First-principles data

r2SCAN+U shifted to the HSE06 gap run on V2Si2O7 (Fd-3m) finished: direct absorption edge (α = 10 μm⁻¹) = 5.14 eV, coefficient of direct absorption for 589 nm light = 0.00 per μm, η_max of an ideal 0.5 μm thick solar cell (direct transitions only) = 0.2 %
r2SCAN+rVV10 shifted to the HSE06 gap run on vacancy-ordered double perovskite cesium hexaiodohafnate finished: direct absorption edge (α = 10 μm⁻¹) = 3.38 eV, coefficient of direct absorption for 589 nm light = 0.00 per μm, η_max of an ideal 0.5 μm thick solar cell (direct transitions only) = 3.0 %
r2SCAN+rVV10 shifted to the HSE06 gap run on elpasolite cesium sodium gadolinium chloride finished: direct absorption edge (α = 10 μm⁻¹) = 7.53 eV, coefficient of direct absorption for 589 nm light = 0.00 per μm, η_max of an ideal 0.5 μm thick solar cell (direct transitions only) = 0.0 %
r2SCAN shifted to the HSE06 gap run on cubic sodium metatantalate finished: direct absorption edge (α = 10 μm⁻¹) = 4.69 eV, coefficient of direct absorption for 589 nm light = 0.00 per μm, η_max of an ideal 0.5 μm thick solar cell (direct transitions only) = 0.0 %
r2SCAN+U shifted to the HSE06 gap run on MnCaO2 (Fd-3m) finished: direct absorption edge (α = 10 μm⁻¹) = 5.58 eV, coefficient of direct absorption for 589 nm light = 0.00 per μm, η_max of an ideal 0.5 μm thick solar cell (direct transitions only) = 0.0 %
r2SCAN+U+rVV10 shifted to the HSE06 gap run on TiUI6 (C2/m) finished: direct absorption edge (α = 10 μm⁻¹) = 1.80 eV, η_max of an ideal 0.5 μm thick solar cell (direct transitions only) = 26.9 %
r2SCAN shifted to the HSE06 gap run on Na6S2O8IF (Fm-3m) finished: direct absorption edge (α = 10 μm⁻¹) = 8.06 eV, coefficient of direct absorption for 589 nm light = 0.00 per μm, η_max of an ideal 0.5 μm thick solar cell (direct transitions only) = 0.0 %
r2SCAN+U shifted to the HSE06 gap run on Y3Fe2Ga3O12 (Ia-3d) finished: direct absorption edge (α = 10 μm⁻¹) = 4.30 eV, coefficient of direct absorption for 589 nm light = 0.00 per μm, η_max of an ideal 0.5 μm thick solar cell (direct transitions only) = 0.0 %
r2SCAN shifted to the HSE06 gap run on KBaRhH6 (F-43m) finished: direct absorption edge (α = 10 μm⁻¹) = 4.84 eV, coefficient of direct absorption for 589 nm light = 0.00 per μm, η_max of an ideal 0.5 μm thick solar cell (direct transitions only) = 0.0 %
r2SCAN shifted to the HSE06 gap run on PtKO2 (Cmcm) finished: direct absorption edge (α = 10 μm⁻¹) = 1.68 eV, η_max of an ideal 0.5 μm thick solar cell (direct transitions only) = 29.1 %
r2SCAN+rVV10 shifted to the HSE06 gap run on vacancy-ordered double perovskite cesium titanium(IV) chloride finished: direct absorption edge (α = 10 μm⁻¹) = 3.88 eV, coefficient of direct absorption for 589 nm light = 0.00 per μm, η_max of an ideal 0.5 μm thick solar cell (direct transitions only) = 0.5 %